[r²SCAN+rVV10] P-4m2 InGaAs2(112) [zincblende (110)] on P-4m2 AlGaAs2(100) [zincblende (110)], fit 3 (remark: not checked against measurements): VBM of the film relative to the substrate = 0.36 eV, CBM of the film relative to the substrate = -0.77 eV
[r²SCAN+U] K3MgNi2F9 (space group P-3m1): nearest-neighbour Mg–F distance = 1.98 Å, nearest-neighbour Ni–F distance = 2.01 Å, nearest-neighbour K–F distance = 2.81 Å
[DFT (r2SCAN)] CuGa2Se3S (space group P1): ħω_p = 2.44 eV, rms band velocity at the Fermi level = 2.54 ×10⁵ m/s, product of electrical resistivity ρ and carrier mean free path λ = 22.8 ×10⁻¹⁶ Ω m², minimum unscreened plasma frequency = 2.23 eV, largest intraband plasma frequency = 2.63 eV, resistivity × MFP along the best axis = 20.1 ×10⁻¹⁶ Ω m²
[r²SCAN+rVV10] hexagonal LaCu2(0001)/rhombohedral GeSb2Te4(0001) interface: minimum atom–atom distance between film and substrate = 3.31 Å